Formula & Space group & Functional & ΔE(VB1–VB2) [eV] \\
\hline
monoclinic KCaGeBr5 & C2/c, #15 & r²SCAN+rVV10 & 0.14 \\
strontium sulfate & P2$_{1}$/c & DFT (r2SCAN) & 0.00 \\
SrMoO4 & Cmcm & DFT (r2SCAN) & 0.00 \\
chromium dinitride & P$\bar{6}$m2 & DFT (r2SCAN) & 2.45 \\
KTl2Cl3 & Immm & r²SCAN+rVV10 & 0.37 \\
Pd$_{3}$Ta$_{2}$Se$_{8}$ & Pbam & DFT (r2SCAN) & 0.00 \\
Li$_{4}$Ge & P2$_{1}$3 & DFT (r2SCAN) & 0.00 \\
Cr$_{2}$Bi$_{6}$O$_{15}$ & Ccc2 & DFT (r2SCAN) & 0.00 \\
ZnYPO & P4/nmm & DFT (r2SCAN) & 0.00 \\
(C$_{12}$H$_{14}$N$_{2}$)Br$_{2}$ & P$\bar{1}$ & r²SCAN+rVV10 & 0.01 \\
SrP$_{6}$N$_{12}$H$_{4}$ & Fmm2 & DFT (r2SCAN) & 0.01 \\
potassium hexachloroplatinate & I4/m & r²SCAN+rVV10 & 0.00 \\
ReScLi$_{2}$N$_{4}$ & I2$_{1}$2$_{1}$2$_{1}$ & DFT (r2SCAN) & 0.48 \\
shimazakiite-4O (calcium pyroborate) & - & DFT (r2SCAN) & 0.00 \\
CaKAsCl$_{6}$ & P312 & r²SCAN+rVV10 & 0.79 \\
MgZrPt2Sb2 & I-42d & DFT (r2SCAN) & 0.15 \\